Computed values

We ran r²SCAN on the Mössbauer signal from 121Sb nuclei in Bi₂Pt₇RhSb₂ [I4/mmm] and found that its antimony isomer shift referenced to InSb is 0.32 mm/s, its e²qQ for Sb is 8.07 mm/s, its principal component of the electric field gradient at the antimony site is -18.4 ×10²¹ V/m² and its quadrupole asymmetry parameter for antimony is 0.00. We ran r2SCAN+rVV10 on the Mössbauer signal from 121Sb nuclei in PdBaSb [P6₃/mmc] and found that its antimony isomer shift referenced to InSb is 1.30 mm/s, its e²qQ for Sb is 8.16 mm/s, its principal component of the electric field gradient at the antimony site is -18.6 ×10²¹ V/m² and its quadrupole asymmetry parameter for antimony is 0.00. We ran r2SCAN+rVV10 on the Mössbauer signal from 121Sb nuclei in InSb₂Te₄ [Cmcm] and found that its antimony isomer shift referenced to InSb is -5.78 mm/s, its e²qQ for Sb is -2.06 mm/s, its principal component of the electric field gradient at the antimony site is 4.70 ×10²¹ V/m² and its quadrupole asymmetry parameter for antimony is 0.12. We ran r²SCAN on the 121Sb Mössbauer spectrum of Ba3FeSb2O9 [C2/m] and found that its antimony isomer shift referenced to InSb is 6.47 mm/s, its e²qQ for Sb is -1.10 mm/s, its principal component of the electric field gradient at the antimony site is 2.51 ×10²¹ V/m² and its quadrupole asymmetry parameter for antimony is 0.82. When the Mössbauer signal from 121Sb nuclei in Nb₃Ti₃Sb₂ [R32] is calculated with r²SCAN, the antimony isomer shift referenced to InSb is 3.16 mm/s, the e²qQ for Sb is -0.22 mm/s, the principal component of the electric field gradient at the antimony site is 0.49 ×10²¹ V/m² and the quadrupole asymmetry parameter for antimony is 0.00. We ran r2SCAN+rVV10 on the Mössbauer signal from 121Sb nuclei in RhK₄SbCl₁₂ [P4/mmm] and found that its antimony isomer shift referenced to InSb is 4.39 mm/s, its e²qQ for Sb is -0.55 mm/s, its principal component of the electric field gradient at the antimony site is 1.25 ×10²¹ V/m² and its quadrupole asymmetry parameter for antimony is 0.00. We ran r2SCAN+rVV10 on the 121Sb Mössbauer spectrum of SbPSe3 [Pnma] and found that its antimony isomer shift referenced to InSb is -4.99 mm/s, its e²qQ for Sb is 9.07 mm/s, its principal component of the electric field gradient at the antimony site is -20.7 ×10²¹ V/m² and its quadrupole asymmetry parameter for antimony is 0.16. When the Mössbauer signal from 121Sb nuclei in HoSr₂SbO₆ [P2₁/c] is calculated with r²SCAN, the antimony isomer shift referenced to InSb is 8.41 mm/s, the e²qQ for Sb is -0.34 mm/s, the principal component of the electric field gradient at the antimony site is 0.78 ×10²¹ V/m² and the quadrupole asymmetry parameter for antimony is 0.87. We ran r²SCAN on the Mössbauer signal from 121Sb nuclei in NbTi₆Sb [Amm2] and found that its antimony isomer shift referenced to InSb is 2.61 mm/s, its e²qQ for Sb is -1.58 mm/s, its principal component of the electric field gradient at the antimony site is 3.60 ×10²¹ V/m² and its quadrupole asymmetry parameter for antimony is 0.58. When the Mössbauer signal from 121Sb nuclei in Bi₂La₆SbTe₃ [C2/m] is calculated with r2SCAN+rVV10, the antimony isomer shift referenced to InSb is 1.22 mm/s, the e²qQ for Sb is -0.66 mm/s, the principal component of the electric field gradient at the antimony site is 1.51 ×10²¹ V/m² and the quadrupole asymmetry parameter for antimony is 0.30. When the Mössbauer signal from 121Sb nuclei in BiNa₂Cs₄Sb [P-6m2] is calculated with r2SCAN+rVV10, the antimony isomer shift referenced to InSb is 0.85 mm/s, the e²qQ for Sb is 1.82 mm/s, the principal component of the electric field gradient at the antimony site is -4.16 ×10²¹ V/m² and the quadrupole asymmetry parameter for antimony is 0.00. When the 121Sb Mössbauer spectrum of NiZnSb [F-43m] is calculated with r²SCAN, the antimony isomer shift referenced to InSb is 1.34 mm/s and the e²qQ for Sb is 0.00 mm/s. When the Mössbauer signal from 121Sb nuclei in Zn₃BaSb₃ [R-3] is calculated with r2SCAN+rVV10, the antimony isomer shift referenced to InSb is 0.29 mm/s, the e²qQ for Sb is 5.41 mm/s, the principal component of the electric field gradient at the antimony site is -12.3 ×10²¹ V/m² and the quadrupole asymmetry parameter for antimony is 0.70.